First-principles data

Cs-Pt compound Cs2Pt (#194), holes in the valence band by r²SCAN + spin-orbit coupling (remark: The undoped crystal's own electrons and holes change the coefficient by 10 μV/K or more up to 10¹⁸ per cm³ at 900 K, and the second set's often at heavier doping and lower temperature too. Those values hang on the gap, and on giving electrons and holes the same relaxation time. HSE06 gives these bands a gap of 2.17 eV; The holes are so heavy that they may hop rather than move in bands, which the calculation assumes) → Seebeck coefficient (1e+18 cm⁻³ doping, 600 K) 873 μV K⁻¹, Seebeck coefficient (1e+19 cm⁻³ doping, 600 K) 675 μV K⁻¹, Seebeck coefficient (1e+20 cm⁻³ doping, 600 K) 477 μV K⁻¹, Seebeck coefficient (1e+21 cm⁻³ doping, 600 K) 280 μV K⁻¹
Ni3Ti-type ZrPt3, conduction-band electrons by r²SCAN + spin-orbit coupling (remark: The undoped crystal's own electrons and holes change the coefficient by 10 μV/K or more up to 10²¹ per cm³ at 300 K, up to 10²¹ at 600 K and up to 10²¹ at 900 K, and the second set's often at heavier doping and lower temperature too. Those values, of which some even have their sign reversed, hang on the overlap, and on giving electrons and holes the same relaxation time. HSE06 gives these bands no gap) → Seebeck coefficient (1e+18 cm⁻³ doping, 600 K) -6 μV K⁻¹, Seebeck coefficient (1e+19 cm⁻³ doping, 600 K) -6 μV K⁻¹, Seebeck coefficient (1e+20 cm⁻³ doping, 600 K) -6 μV K⁻¹, Seebeck coefficient (1e+21 cm⁻³ doping, 600 K) -4 μV K⁻¹
AgGa5Se4S4 (#111), conduction-band electrons by r²SCAN + spin-orbit coupling (remark: The undoped crystal's own electrons and holes change the coefficient by 10 μV/K or more up to 10¹⁸ per cm³ at 900 K, and the second set's often at heavier doping and lower temperature too. Those values hang on the gap, and on giving electrons and holes the same relaxation time. r2SCAN usually makes a gap too narrow. HSE06 gives these bands a gap of 1.49 eV) → Seebeck coefficient (1e+18 cm⁻³ doping, 600 K) -398 μV K⁻¹, Seebeck coefficient (1e+19 cm⁻³ doping, 600 K) -212 μV K⁻¹, Seebeck coefficient (1e+20 cm⁻³ doping, 600 K) -107 μV K⁻¹
gold tin phosphide (Au3SnP7) (#11), conduction-band electrons by HSE06 + spin-orbit coupling → Seebeck coefficient (1e+18 cm⁻³ doping, 600 K) -367 μV K⁻¹, Seebeck coefficient (1e+19 cm⁻³ doping, 600 K) -300 μV K⁻¹, Seebeck coefficient (1e+20 cm⁻³ doping, 600 K) -123 μV K⁻¹, Seebeck coefficient (1e+21 cm⁻³ doping, 600 K) -61 μV K⁻¹
cubic CsPbF3, holes in the valence band by HSE06 + spin-orbit coupling → Seebeck coefficient (1e+18 cm⁻³ doping, 600 K) 444 μV K⁻¹, Seebeck coefficient (1e+19 cm⁻³ doping, 600 K) 252 μV K⁻¹, Seebeck coefficient (1e+20 cm⁻³ doping, 600 K) 94 μV K⁻¹
Bi2SnSe4 (R-3m), electrons by HSE06 + spin-orbit coupling → Seebeck coefficient (1e+18 cm⁻³ doping, 600 K) -34 μV K⁻¹, Seebeck coefficient (1e+19 cm⁻³ doping, 600 K) -154 μV K⁻¹, Seebeck coefficient (1e+20 cm⁻³ doping, 600 K) -78 μV K⁻¹
hafnium sulfide (HfS2) (#166), holes in the valence band by HSE06 + spin-orbit coupling → Seebeck coefficient (1e+18 cm⁻³ doping, 600 K) 678 μV K⁻¹, Seebeck coefficient (1e+19 cm⁻³ doping, 600 K) 480 μV K⁻¹, Seebeck coefficient (1e+20 cm⁻³ doping, 600 K) 282 μV K⁻¹, Seebeck coefficient (1e+21 cm⁻³ doping, 600 K) 102 μV K⁻¹
calcium arsenide (Ca2As) (#139), conduction-band electrons by HSE06 + spin-orbit coupling → Seebeck coefficient (1e+18 cm⁻³ doping, 600 K) -201 μV K⁻¹, Seebeck coefficient (1e+19 cm⁻³ doping, 600 K) -302 μV K⁻¹, Seebeck coefficient (1e+20 cm⁻³ doping, 600 K) -203 μV K⁻¹, Seebeck coefficient (1e+21 cm⁻³ doping, 600 K) -58 μV K⁻¹
Mg3TeSe2 (Cc), holes by r²SCAN + spin-orbit coupling → Seebeck coefficient (1e+18 cm⁻³ doping, 600 K) 694 μV K⁻¹, Seebeck coefficient (1e+19 cm⁻³ doping, 600 K) 496 μV K⁻¹, Seebeck coefficient (1e+20 cm⁻³ doping, 600 K) 301 μV K⁻¹, Seebeck coefficient (1e+21 cm⁻³ doping, 600 K) 121 μV K⁻¹
rock-salt MgS (Fm-3m), holes by HSE06 + spin-orbit coupling → Seebeck coefficient (1e+18 cm⁻³ doping, 600 K) 732 μV K⁻¹, Seebeck coefficient (1e+19 cm⁻³ doping, 600 K) 534 μV K⁻¹, Seebeck coefficient (1e+20 cm⁻³ doping, 600 K) 338 μV K⁻¹, Seebeck coefficient (1e+21 cm⁻³ doping, 600 K) 159 μV K⁻¹
6R-CaSi2 (R-3m), holes by r²SCAN + spin-orbit coupling (remark: The undoped crystal's own electrons and holes change the coefficient by 10 μV/K or more up to 10²¹ per cm³ at 300 K, up to 10²¹ at 600 K and up to 10²¹ at 900 K, and the second set's often at heavier doping and lower temperature too. Those values, of which some even have their sign reversed, hang on the overlap, and on giving electrons and holes the same relaxation time. r2SCAN can close a real gap. HSE06 gives these bands no gap) → Seebeck coefficient (1e+18 cm⁻³ doping, 600 K) -20 μV K⁻¹, Seebeck coefficient (1e+19 cm⁻³ doping, 600 K) -20 μV K⁻¹, Seebeck coefficient (1e+20 cm⁻³ doping, 600 K) -21 μV K⁻¹, Seebeck coefficient (1e+21 cm⁻³ doping, 600 K) -20 μV K⁻¹
CdSnAsP (#160), conduction-band electrons by HSE06 + spin-orbit coupling → Seebeck coefficient (1e+18 cm⁻³ doping, 600 K) -35 μV K⁻¹, Seebeck coefficient (1e+19 cm⁻³ doping, 600 K) -68 μV K⁻¹, Seebeck coefficient (1e+20 cm⁻³ doping, 600 K) -61 μV K⁻¹
strontium calcium tin oxide (SrCa3Sn4O12) (#6), holes in the valence band by r²SCAN + spin-orbit coupling → Seebeck coefficient (1e+18 cm⁻³ doping, 600 K) 777 μV K⁻¹, Seebeck coefficient (1e+19 cm⁻³ doping, 600 K) 579 μV K⁻¹, Seebeck coefficient (1e+20 cm⁻³ doping, 600 K) 381 μV K⁻¹, Seebeck coefficient (1e+21 cm⁻³ doping, 600 K) 192 μV K⁻¹
Bi4Te3Se3 (#160), holes in the valence band by HSE06 + spin-orbit coupling → Seebeck coefficient (1e+19 cm⁻³ doping, 600 K) 146 μV K⁻¹, Seebeck coefficient (1e+20 cm⁻³ doping, 600 K) 180 μV K⁻¹, Seebeck coefficient (1e+21 cm⁻³ doping, 600 K) 56 μV K⁻¹
DyCu4In (F-43m), holes by r²SCAN + spin-orbit coupling (remark: The undoped crystal's own electrons and holes change the coefficient by 10 μV/K or more up to 10²¹ per cm³ at 300 K, up to 10²¹ at 600 K and up to 10²¹ at 900 K, and the second set's often at heavier doping and lower temperature too. Those values hang on the overlap, and on giving electrons and holes the same relaxation time. r2SCAN can close a real gap. In the DFT code and without spin-orbit coupling, HSE06 gives these bands no gap) → Seebeck coefficient (1e+18 cm⁻³ doping, 600 K) 13 μV K⁻¹, Seebeck coefficient (1e+19 cm⁻³ doping, 600 K) 16 μV K⁻¹, Seebeck coefficient (1e+20 cm⁻³ doping, 600 K) 38 μV K⁻¹, Seebeck coefficient (1e+21 cm⁻³ doping, 600 K) 96 μV K⁻¹
Ca2BiO2(AsO4) (Cmc21), electrons by HSE06 + spin-orbit coupling → Seebeck coefficient (1e+18 cm⁻³ doping, 600 K) -648 μV K⁻¹, Seebeck coefficient (1e+19 cm⁻³ doping, 600 K) -450 μV K⁻¹, Seebeck coefficient (1e+20 cm⁻³ doping, 600 K) -254 μV K⁻¹, Seebeck coefficient (1e+21 cm⁻³ doping, 600 K) -70 μV K⁻¹